Computed values

Ru2RhCo4Ni (P4/mmm, no. 123) was studied in HSE (remark: doubtful: it includes the strain energy of another functional's geometry), where its heat of formation equals 0.1 eV per atom.
Fe7CoN2 (Fm-3m, no. 225) was studied in r2SCAN with spin–orbit coupling, where its local orbital moment on Co for spin quantisation along the a axis equals 0.095 Bohr magnetons and its local orbital moment on N for spin quantisation along the a axis equals 0.002 Bohr magnetons.
perovskite rubidium trifluoromanganate (Pm-3m, no. 221) was studied in r2SCAN+U, where its E(VB) − E(VB−1) in the spin channel of the valence-band maximum equals 0.00 eV.
K2CaSn2S4 (C2/m, no. 12) was studied in HSE, where its computed E_gap equals 1.7 eV.
Within r2SCAN with spin–orbit coupling, hole transport in K2Pb(SO4)2 (lead potassium sulfate) (R-3m, no. 166) is found to have a Seebeck coefficient α for a doping density of 1e+18/cm³ at 600 K of 776 μV K⁻¹, a Seebeck coefficient α for a doping density of 1e+19/cm³ at 600 K of 578 μV K⁻¹, a Seebeck coefficient α for a doping density of 1e+20/cm³ at 600 K of 380 μV K⁻¹ and a Seebeck coefficient α for a doping density of 1e+21/cm³ at 600 K of 178 μV K⁻¹.
Within GGA-PBEsol, the MnAl4 (110) surface (I4/m, no. 87) (8.8 Å thin film) is found to have a specific surface energy of 1.6 J/m2.
Within r2SCAN+rVV10, a film of niobium (110) on Al-terminated titanium aluminum carbide 312 (0001) is found to have an interfacial cleavage energy of 3.89 J/m2, an interfacial work of adhesion (bounded above by 2γ of the metal) of 3.89 J/m2, a contact angle of 55 degrees and a metal–substrate distance of 2.27 Å.
Within r²SCAN, SrBeScBO5 (Cm, no. 8) is found to have a ρ of 4.19 g/cc and an E_coh per atom of 6.41 eV per atom.
Within HSE, a defect pair of a Zn atom occupying a Ga lattice site and an Al atom occupying a Ga lattice site (Zn_Ga–Al_Ga) in beta-gallium sesquioxide is found to have a trap level E_t − E_v (0/+) of 0.69 eV, a donor ionization energy (0/+) of 3.50 eV, an acceptor ionization energy (-/0) of 0.96 eV and a trap depth E_c − E_t (-/0) of 3.23 eV.
Within r2SCAN+rVV10, AlI2Cl (Cm, no. 8) is found to have a heat of formation of -1.1 eV per atom.
Within HSE, a Sb atom occupying a Bi lattice site (Sb_Bi) in Bi2Se3 (dibismuth triselenide) (R-3c, no. 167) (1 out of 12) is found to have a computed largest energy gap near the Fermi level of 1.082 eV and a computed HOMO-LUMO energy gap ΔE_HL of 1.082 eV. As measured, undoped Bi2Se3 (tetradymite, R-3m) has a band gap of 0.27 eV (298 K).
Y2Pt3CuGe4 (P-4m2, no. 115) was studied in r²SCAN, where its average Bader volume of Y equals 15.6 Å3, its average Bader volume of Pt equals 23.7 Å3, its average Bader volume of Cu equals 14.1 Å3 and its average Bader volume of Ge equals 16.2 Å3.
Within r²SCAN, the Ga4Al5 (100) surface (Cmmm, no. 65) (terminated by Ga2Al over 3 Al) is found to have an isotropic part of the surface stress tensor (positive for tension) of 1.3 N/m.
Within r²SCAN, NaGaSiO4 (P63, no. 173) is found to have a highest LO frequency of the IR-active modes of 1038 cm-1.
Within r²SCAN, the ZrVSb (100) surface (I4/mmm, no. 139) (8.0 Å thin film) is found to have a density of states within about 0.2 eV of the Fermi energy of 0.668 states/eV per atom.
GaAlO3 (R3c, no. 161) was studied in r2SCANh, where its magnetization M equals 0.0 Bohr magnetons per atom.
A Ni atom occupying a Si lattice site (Ni_Si) in zinc-blende GeSi (F-43m, no. 216) was studied in r2SCAN with HSE06 band edges (remark: further charges may be stable), where its acceptor ionization energy (-/0) equals 0.59 eV, its trap depth E_c − E_t (-/0) equals 0.51 eV, its trap level E_t − E_v (2-/-) equals 1.07 eV and its trap depth E_c − E_t (2-/-) equals 0.03 eV.
Within r2SCAN+rVV10, a hexagonal niobium nitride (10-10)/monoclinic Pd7Se2 (10-1) junction is found to have a work of separation (WoS) of 1.98 J/m2, a smallest cross-interface atomic separation of 2.04 Å and a junction contact potential of 0.43 eV.
Within r²SCAN, Ta3Ga2N (P4132, no. 213) is found to have a heat of formation of -0.6 eV per atom.
Ba2YbTaO6 (I4/m, no. 87) was studied in r²SCAN, where its magnetization M equals 0.1 Bohr magnetons per atom.
Within r2SCAN+rVV10, Im-3m K(110) on F-43m AlP(110) is found to have a smallest cross-interface atomic separation of 3.27 Å and an interfacial dipole of -1.92 eV.
MgPd6Al8 (R-3) was studied in r²SCAN, where its ρ × λ (worst axis) equals 18.1 ×10⁻¹⁶ Ω m².
Cs4RuO4 (C2/m, no. 12) was studied in r2SCAN+rVV10 (remark: without LO-TO splitting), where its highest Γ-point phonon frequency equals 687 cm-1.
Within r2SCAN+rVV10, Ra2NiSb2 (C2/m, no. 12) is found to have an average Bader volume of Ra of 33.9 Å3, an average Bader volume of Ni of 21.1 Å3 and an average Bader volume of Sb of 41.4 Å3.
Within r²SCAN, YSc3Al8 (P3m1) is found to have an Y 4d partial density of states at the Fermi level per eV per Y atom of 0.87, a Sc 3d partial density of states at the Fermi level per eV per Sc atom of 1.05 and an Al 3p partial density of states at the Fermi level per eV per Al atom of 0.24.
Within r2SCAN+U, VO2 (C2/m) is found to have an average on-site plus induced spin moment μ_s per V of 1 Bohr magnetons.
K3BiPu2Se6 (C2/m) was studied in r2SCAN+rVV10, where its heat of formation equals -1.5 eV per atom.
PdAu2F6 (P-1) was studied in HSE06 with spin–orbit coupling, where its undoped Seebeck coefficient at 900 K in the density-of-states scattering model equals -1040 μV K⁻¹.
Within r²SCAN, Ca2Ag2Ga (Immm, no. 71) is found to have a daylight transmission at 10 nm thickness of 40 %, a bandwidth of hyperbolic dispersion of 0.00 eV and an average interband dielectric loss factor ε″ over the 800–2500 nm band of 42.
Within vdW-DF3-opt2, Ca2AsPS6 (R3, no. 146) (+0.5% equibiaxial strain in (0001)) is found to have a V/N of 24 A^3/atom.
Cu2ZnF8 (P4/mcc, no. 124) was studied in r²SCAN, where its magnetization M equals 0.0 Bohr magnetons per atom.
Within r²SCAN, YNi2In (Pmma) is found to have a Ni–Ni nearest-neighbor distance of 2.48 Å, a first-neighbor distance r(Ni–In) of 2.61 Å and a first-neighbor distance r(Y–Ni) of 2.65 Å.